Formula & Symmetry & Theory & Remark & Result \\
\hline
Ca1 Ga1 Ni2 & P6$_{3}$/mmc, No. 194 & r²SCAN & - & elastic constant (C11) 177 GPa; elastic constant (C12) 79.4 GPa; elastic constant (C13) 24.5 GPa; elastic constant (C33) 100 GPa; elastic constant (C44) 16.1 GPa \\
Al2 In1 Sb3 & Cc, No. 9 & r2SCAN+rVV10 and r2SCAN & - & elastic constant (C44) 25.5 GPa; elastic constant (C55) 25.2 GPa; elastic constant (C66) 31.2 GPa; elastic constant (C15) 8.3 GPa; elastic constant (C25) -8.2 GPa; elastic constant (C35) 0.0 GPa \\
La2 Sn5 & Cmmm, No. 65 & r²SCAN & - & elastic constant (C11) 101 GPa; elastic constant (C12) 40.5 GPa; elastic constant (C13) 42.7 GPa; elastic constant (C22) 67.0 GPa; elastic constant (C23) 39.0 GPa; elastic constant (C33) 96.4 GPa \\
Y2CoPtO6 & P21/c & r2SCAN+U & - & elastic constant (C11) 248 GPa; elastic constant (C12) 161 GPa; elastic constant (C13) 125 GPa; elastic constant (C22) 319 GPa; elastic constant (C23) 165 GPa; elastic constant (C33) 238 GPa \\
ScRu2P2 & I4/mmm & r²SCAN & - & elastic constant (C11) 351 GPa; elastic constant (C12) 146 GPa; elastic constant (C13) 116 GPa; elastic constant (C33) 334 GPa; elastic constant (C44) 76.6 GPa; elastic constant (C66) 155 GPa \\
Na5Sm4Si4O16F & I-4 & r²SCAN & - & elastic constant (C11) 164 GPa; elastic constant (C12) 84.1 GPa; elastic constant (C13) 74.7 GPa; elastic constant (C33) 191 GPa; elastic constant (C44) 53.0 GPa; elastic constant (C66) 42.4 GPa \\
In1 P1 Sr3 & C2/m, No. 12 & r2SCAN+rVV10 & - & elastic constant (C44) 18.2 GPa; elastic constant (C55) 6.1 GPa; elastic constant (C66) 10.0 GPa; elastic constant (C15) -10.7 GPa; elastic constant (C25) 1.0 GPa; elastic constant (C35) -5.5 GPa \\
Te2 Ti1 & R$\bar{3}$m, No. 166 & r2SCAN+rVV10 & elastically unstable & elastic constant (C11) 71.0 GPa; elastic constant (C12) 17.7 GPa; elastic constant (C13) 8.0 GPa; elastic constant (C33) 27.9 GPa; elastic constant (C44) -6.2 GPa; elastic constant (C14) 1.1 GPa \\
Pd4 Zr3 & R$\bar{3}$, No. 148 & r²SCAN & - & elastic constant (C11) 194 GPa; elastic constant (C12) 141 GPa; elastic constant (C13) 126 GPa; elastic constant (C33) 230 GPa; elastic constant (C44) 32.0 GPa; elastic constant (C14) -1.9 GPa \\
Ba1 Pt1 Zn2 & Cmcm, No. 63 & r²SCAN & - & elastic constant (C11) 102 GPa; elastic constant (C12) 29.1 GPa; elastic constant (C13) 60.5 GPa; elastic constant (C22) 79.9 GPa; elastic constant (C23) 30.5 GPa; elastic constant (C33) 77.8 GPa \\
Ca8 Pd2 Zn1 & Cm, No. 8 & r²SCAN & elastically unstable & elastic constant (C44) 8.0 GPa; elastic constant (C55) 12.3 GPa; elastic constant (C66) -0.5 GPa; elastic constant (C15) -3.0 GPa; elastic constant (C25) 0.7 GPa; elastic constant (C35) 4.9 GPa \\
Ba2 Mg1 S5 Zr1 & Cmc2$_{1}$, No. 36 & r2SCAN+rVV10 and r2SCAN & - & elastic constant (C44) 27.3 GPa; elastic constant (C55) 31.1 GPa; elastic constant (C66) 32.9 GPa \\
Au2 Zn1 & I4/mmm, No. 139 & r²SCAN & - & elastic constant (C11) 154 GPa; elastic constant (C12) 133 GPa; elastic constant (C13) 139 GPa; elastic constant (C33) 140 GPa; elastic constant (C44) 43.3 GPa; elastic constant (C66) 32.7 GPa \\
MgAgAs-type HoAuSn & - & r²SCAN & - & elastic constant (C11) 149 GPa; elastic constant (C12) 65.1 GPa; elastic constant (C44) 53.2 GPa \\
Ag1 Ba3 Zn3 & C2/m, No. 12 & r²SCAN & - & elastic constant (C11) 31.2 GPa; elastic constant (C12) 20.4 GPa; elastic constant (C13) 14.3 GPa; elastic constant (C22) 27.4 GPa; elastic constant (C23) 26.5 GPa; elastic constant (C33) 33.3 GPa \\
C$_{12}$H$_{20}$N$_{10}$O$_{6}$Zn & P$\bar{1}$, No. 2 & r2SCAN+rVV10 & - & elastic constant (C11) 21.6 GPa; elastic constant (C12) 19.0 GPa; elastic constant (C13) 18.9 GPa; elastic constant (C22) 62.3 GPa; elastic constant (C23) 39.2 GPa; elastic constant (C33) 68.0 GPa \\